DFT results

formula	symmetry	theory	remark	result
ThTeI2	C2/m	r²SCAN+D4	-	cell volume 606.7 Å³; number of atoms in the cell 16
Sr2AgZn7	P-4m2	DFT (r2SCAN)	-	volume of the unit cell 204.2 Å³; number of atoms in the cell 10; volume per atom 20.42 Å³
Fe2CoCu	I4/mmm	DFT (r2SCAN)	-	unit cell volume 92.08 Å³; number of formula units Z 2
3C-Ag	-	rVV10	-	cell volume V 72.61 Å³; number of atoms in the cell 4
WMoSe4	P-6m2	r²SCAN+rVV10	-	volume of the unit cell 124.0 Å³; number of formula units Z 1
NiGe	P213	PET-MAD-S 1.6 (machine-learned potential)	-	unit cell volume 103.1 Å³; number of atoms in the cell 8
Ca2Pt5AuAl4	Cmmm	optB88-vdW	-	unit cell volume (24 atoms) 438.3 Å³; volume per atom 18.26 Å³
Ag2CuAl2	R-3m	DFT (r2SCAN)	-	unit cell volume (hexagonal axes, Z = 3) 230.9 Å³
Fe2CoNi	P4mm	MACE-MPA-0 (machine-learned potential)	doubtful: it relaxed to a cell whose proportions differ from the given one's by over 8%	unit cell volume 140.6 Å³; number of atoms in the cell 12; volume per atom 11.72 Å³
Ba8Zn2Ga	C2/m	DFT (r2SCAN)	-	unit cell volume 983.0 Å³; number of atoms in the cell 22
SiGe	Cm	GFN1-xTB (tight binding)	-	unit-cell volume 277.1 Å³; number of formula units Z 6; volume per atom 23.09 Å³
TiMnIr6	P-6m2	DFT (r2SCAN)	-	volume of the unit cell (8 atoms) 113.0 Å³; volume per atom 14.12 Å³